Within PET-OMAD-S (machine-learned potential), Sc4PdCu2Ga (R-3m) is found to have a unit cell volume (hexagonal axes) of 413.1 Å³ and a number of atoms in the cell of 24.
CrMnTe2 (#164) was studied in PET-OMat-S (machine-learned potential), where its unit cell volume (4 atoms) equals 92.74 Å³.
TaNiGe (#62) was studied in OFR2, where its unit cell volume equals 166.1 Å³ and its number of atoms in the cell equals 12.
Within SevenNet-l3i5 (machine-learned potential), Fe2MnNi (P2/m) is found to have a unit cell volume of 44.93 Å³ and a number of atoms in the cell of 4.
BaCaMgCd6P6 (#149) was studied in DFT-r2SCAN, where its unit cell volume (Z = 1) equals 346.5 Å³.
Within rVV10, H2AlBr5 (#1) is found to have a unit cell volume (8 atoms) of 212.9 Å³.
Within r²SCAN+U+rVV10, NiSn2F6 (#147) is found to have a unit cell volume of 125.1 Å³ and a number of formula units Z of 1.
Within AM05, BaSrAl4 (#216) is found to have a unit cell volume of 571.5 Å³ and a number of formula units Z of 4.